{"formula": "V2O3 (divanadium trioxide)", "sg": "P-1, no. 2", "xc": "r²SCAN+U", "lattice vibrational entropy at 50 K [J/(mol K)]": 2.0, "lattice vibrational entropy at 100 K [J/(mol K)]": 13.0, "lattice vibrational entropy at 200 K [J/(mol K)]": 46.5, "lattice vibrational entropy at 298 K [J/(mol K)]": 79.5, "lattice vibrational entropy at 600 K [J/(mol K)]": 153.5, "lattice vibrational entropy at 1000 K [J/(mol K)]": 214.0, "observed": "V2O3 (R-3c): standard entropy = 98.3 J/(mol K) (298 K)"}
{"formula": "GaMg2P2Rh5", "sg": "P4/mbm, no. 127", "xc": "r²SCAN", "energy above the ground-state hull [meV/atom]": 42, "cohesive energy per atom [eV/atom]": 4.79, "Fermi-level density of states [per eV per atom]": 0.30, "γ_band [mJ/(mol K²)]": 7.0, "theoretical density [g/cm3]": 8.02}